Simulation summary

ErIr4Mg (No. 216) was studied in HSE12s, where its cell volume V (Z = 4) equals 402.9 Å³.